DFT results

With HSE06, we obtain for triclinic CuAgAs2O4 (space group P1) a cell volume of 134.9 Å³ and a number of atoms in the cell of 8.
With r2SCAN, we obtain for tetragonal La2RhIrB2N2 (space group P-4m2) a cell volume (Z = 1) of 113.1 Å³.
Calculations on triclinic Zr6RuC (space group P-1) with PBEsol yield a cell volume (Z = 1) of 152.8 Å³.
Calculations on monoclinic ScVC (space group C2/m) with r2SCAN yield a cell volume (Z = 4) of 164.9 Å³.
With HSE06, we obtain for tetragonal LaCuTe (space group P4/nmm) a cell volume (6 atoms) of 168.9 Å³.
With PBEsol, we obtain for B20 PtAl a cell volume of 115.1 Å³ and a number of atoms in the cell of 8.
With r2SCAN, we obtain for trigonal CoNi3Pt8 (space group P-3m1) a cell volume of 169.9 Å³, a number of formula units Z of 1 and a volume per atom of 14.16 Å³.
Calculations on orthorhombic Al2SSe2 (space group Imm2) with PET-MAD-S 1.6+D3(BJ) (machine-learned potential) yield a cell volume (Z = 2) of 236.7 Å³ and a volume per atom of 23.67 Å³.
Calculations on monoclinic Ti6C5S (space group C2/m) with SevenNet-0 (machine-learned potential) yield a cell volume (Z = 2) of 260.6 Å³.
With r2SCAN, we obtain for orthorhombic Hf2InB2 (space group Cmmm) a cell volume (Z = 2) of 148.4 Å³ and a volume per atom of 14.84 Å³.
With r2SCAN, we obtain for La4Fe3O12 (space group R-3) a cell volume (hexagonal axes) of 672.0 Å³, a number of formula units Z of 3 and a volume per atom of 11.79 Å³.
With r2SCAN, we obtain for orthorhombic Co2RuPtSi8 (space group Pmm2) a cell volume (12 atoms) of 166.3 Å³ and a volume per atom of 13.86 Å³.